According to DFT (PBEsol), AuAsO$_{2}$ (#11) has a conventional cell volume (8 atoms) of 115.7 Å³.

At the HISS level, ZnIn$_{4}$Sb$_{4}$S (#160) shows a conventional cell volume (hexagonal axes, 30 atoms) of 952.5 Å³ and a volume per atom of 31.75 Å³.

According to r2SCAN+rVV10, Ba3Ge5Si (P31m) has a conventional cell volume of 244.1 Å³ and a number of atoms in the cell of 9.

According to DFT (PBEsol), Al$_{3}$BAs$_{3}$Sb (#38) has a conventional cell volume (16 atoms) of 348.8 Å³.

According to DFT (r2SCAN), CuH$_{4}$P$_{2}$O$_{6}$ (#14) has a conventional cell volume of 547.6 Å³, a number of atoms in the cell of 52 and a volume per atom of 10.53 Å³.

At the DFT (PBEsol) level, TiNb$_{5}$CoNi$_{5}$ (#44) shows a conventional cell volume (24 atoms) of 329.1 Å³.

According to DFT (r2SCAN), La$_{15}$Pt$_{44}$B$_{16}$ (#123) has a conventional cell volume (75 atoms) of 1258 Å³.

At the SevenNet-l3i5+D3(BJ) (machine-learned potential) level, GeSnO$_{4}$ (#65) shows a conventional cell volume of 131.7 Å³ and a number of atoms in the cell of 12.

At the r2SCAN+rVV10 level, ScMn$_{2}$Zn$_{4}$ (#139) (remark: not the ground state) shows a conventional cell volume of 214.6 Å³ and a number of atoms in the cell of 14.

At the DFT-LDA level, CIN (#160) shows a conventional cell volume (hexagonal axes) of 204.2 Å³, a number of atoms in the cell of 9 and a volume per atom of 22.69 Å³.

According to rVV10, BaSrZrSnO$_{6}$ (#216) has a conventional cell volume of 583.9 Å³ and a number of atoms in the cell of 40.

According to DFT (PBEsol), Hf$_{2}$ZrMoN$_{4}$ (#47) has a conventional cell volume (Z = 1) of 88.96 Å³.

According to DFT (PBEsol), TaPd (#221) has a conventional cell volume of 32.55 Å³, a number of atoms in the cell of 2 and a volume per atom of 16.28 Å³.

At the rev-vdW-DF2 level, BiSb5Se4S2Te3 (P1) shows a conventional cell volume of 429.8 Å³ and a number of formula units Z of 1.

At the DFT-LDA level, SrCa$_{3}$Cu$_{2}$Sb$_{2}$ (#115) shows a conventional cell volume (8 atoms) of 196.5 Å³.

According to DFT (r2SCAN), Cd$_{2}$SSe (#141) has a conventional cell volume of 346.0 Å³ and a number of formula units Z of 4.

At the PET-OMat-S (machine-learned potential) level, CoAg$_{4}$Sn (#12) shows a conventional cell volume (Z = 2) of 211.2 Å³ and a volume per atom of 17.60 Å³.

According to hybrid DFT (HSE06), BaZn$_{2}$(PO$_{4}$)$_{2}$ (#14) has a conventional cell volume of 777.4 Å³, a number of atoms in the cell of 52 and a volume per atom of 14.95 Å³.

According to PET-OMAD-S (machine-learned potential), TaNbN$_{2}$ (#157) has a conventional cell volume of 135.3 Å³, a number of formula units Z of 3 and a volume per atom of 11.28 Å³.

According to DFT (r2SCAN), Cd2Hg2SeTe3 (Ima2) has a conventional cell volume of 1084 Å³ and a number of atoms in the cell of 32.

According to DFT (PBEsol), ZrTiO$_{4}$ (zirconium titanate) (#12) has a conventional cell volume (24 atoms) of 307.0 Å³ and a volume per atom of 12.79 Å³.

According to LDA+SOC, BaRh2Sn (P63/mmc) has a conventional cell volume (Z = 2) of 190.6 Å³.

According to rVV10, SnPt$_{2}$S$_{4}$Se$_{2}$ (#156) has a conventional cell volume (Z = 1) of 193.4 Å³.

According to DFT (r2SCAN), In$_{2}$GaAlAs$_{4}$ (#160) has a conventional cell volume (hexagonal axes) of 614.0 Å³ and a number of atoms in the cell of 24.

According to r2SCAN+rVV10, CsAsSe$_{3}$ (#4) has a conventional cell volume of 332.4 Å³ and a number of atoms in the cell of 10.

At the MS1 level, Ca$_{2}$PdAgP$_{2}$ (#187) shows a conventional cell volume (6 atoms) of 124.3 Å³.

According to DFT (r2SCAN), Ge3WN6 (P21/m) has a conventional cell volume of 240.8 Å³, a number of atoms in the cell of 20 and a volume per atom of 12.04 Å³.

According to DFT (r2SCAN), Co$_{2}$IrAl$_{4}$ (#166) has a conventional cell volume (hexagonal axes) of 281.6 Å³, a number of atoms in the cell of 21 and a volume per atom of 13.41 Å³.

According to DFT (PBEsol), InAsO$_{2}$ (#166) has a conventional cell volume (hexagonal axes) of 173.9 Å³ and a number of atoms in the cell of 12.

According to DFT (PBEsol), In3GaP4 (P-43m) has a conventional cell volume (8 atoms) of 191.8 Å³ and a volume per atom of 23.98 Å³.

According to optB86b-vdW, Ti$_{3}$MoC$_{2}$N$_{2}$ (#99) has a conventional cell volume of 78.72 Å³ and a number of formula units Z of 1.

At the MS1 level, HfTiZnGa (I-4m2) shows a conventional cell volume (Z = 2) of 132.0 Å³ and a volume per atom of 16.50 Å³.